r2SCAN with HSE06 band edges predicts that a Na$_{\mathrm{Dy}}$ center in C-type Dy$_{2}$O$_{3}$ (8a site at (0, 0, 0)) (remark: further charges may be stable) has a number of unpaired non-4f electrons (q = 0) of 0.00, a number of unpaired non-4f electrons (q = -1) of 1 and a number of unpaired non-4f electrons (q = -2) of 0.00.
r2SCAN with HSE06 band edges gives the Tb vacancy (VTb) in M-type TbTaO4 a number of unpaired non-4f electrons (q = -2) of 1 and a number of unpaired non-4f electrons (q = -3) of 0.00.